First-principles data

Ta3Fe (space group #123) | revTPSS | N(E) within ~0.2 eV of E_F 0.686 states/eV per atom | Fermi-surface average of v_F 4.898 10⁵ m/s | spin polarization ratio near the Fermi energy 22.17 % | highest spin moment of any atom 1.087 μB
MoNi4 (space group R-3m) | DFT-PBEsol | N(E) within ~0.2 eV of E_F 1.604 states/eV per atom | spin polarization ratio near the Fermi energy -53.71 % | G_VRH 73.94 GPa | aggregate Young's modulus Y (VRH) 200.0 GPa | elastic stiffness c11 337.2 GPa | elastic stiffness c12 209.7 GPa [experiment: Ni0.8Mo0.2 (alloy, Fm-3m): Young's modulus = 189 GPa (film, electrodeposited, 29 wt% Mo, about 6 nm grains, nanoindentation)]
rhombohedral Ni3C, +2.4% isotropic strain within the (0001) plane | rev-vdW-DF2 | N(E) within ~0.2 eV of E_F 0.646 states/eV per atom | strain energy 8.630 meV per atom | average of the two in-plane principal stresses (tension taken as positive) 5.843 GPa
CuGeSbTe (space group #160), [0001], [11-20] shear strain component = +3.6% | r2SCAN+SOC | N(E) within ~0.2 eV of E_F 0.177 states/eV per atom | Fermi-surface average of v_F 4.727 10⁵ m/s
C15 TaCr2 | OFR2 | N(E) within ~0.2 eV of E_F 0.938 states/eV per atom
Zr3Ag5 (space group P4/mmm) | DFT-r2SCAN | N(E) within ~0.2 eV of E_F 0.530 states/eV per atom
MgY3N (space group #221), -1.5% isotropic strain within the (001) plane | DFT-PBEsol (remark: doubtful: the average over energy may be far from the value at the Fermi level itself, and can even change the other way) | N(E) within ~0.2 eV of E_F 1.027 states/eV per atom
BaZnIn3 (space group I-4m2) | r2SCAN+D4+SOC | N(E) within ~0.2 eV of E_F 0.329 states/eV per atom
Ta4AlW5 (space group P4/mmm) | TPSS | N(E) within ~0.2 eV of E_F 0.707 states/eV per atom
Nb6Mo5Cu (space group Immm), (001) surface, 6.7 Å film | BEEF-vdW | N(E) within ~0.2 eV of E_F 1.157 states/eV per atom
V6WFe (space group Amm2) | HISS | N(E) within ~0.2 eV of E_F 0.638 states/eV per atom
WGe2 (space group #139), +2.4% isotropic strain within the (110) plane | PBEsol+D3(BJ)+SOC | N(E) within ~0.2 eV of E_F 0.328 states/eV per atom | Fermi-surface average of v_F 4.427 10⁵ m/s
MoPt3Cu2 (space group #123), -0.5% isotropic strain within the (001) plane | DFT-r2SCAN | N(E) within ~0.2 eV of E_F 0.550 states/eV per atom | strain energy 0.570 meV per atom | average of the two in-plane principal stresses (tension taken as positive) -1.426 GPa
MgYCu2 (space group #123) | WC | N(E) within ~0.2 eV of E_F 0.558 states/eV per atom | Fermi-surface average of v_F 5.540 10⁵ m/s
ScHf4Cu (space group #123) | DFT-r2SCAN | N(E) within ~0.2 eV of E_F 0.960 states/eV per atom | isotropically averaged Drude plasma energy 2.892 eV | free-carrier plasma energy in the ab plane 3.156 eV | intraband plasma energy for polarisation parallel to the c axis 2.274 eV | orientationally averaged ρλ figure of merit 18.14 10⁻¹⁶ Ω m² | ρλ figure of merit for basal-plane transport 15.75 10⁻¹⁶ Ω m²
MoCd4 (space group #229), at the lattice parameters of MoIn4 | optB86b-vdW+SOC | N(E) within ~0.2 eV of E_F 0.728 states/eV per atom | highest spin moment of any atom 1.606 μB | largest absolute orbital contribution to an atom's magnetic moment 0.015 μB